First-principles data

r²SCAN run on intermetallic Sc3Ti (P6_3/mmc) finished: conventional cell volume (8 atoms) = 183.6 Å³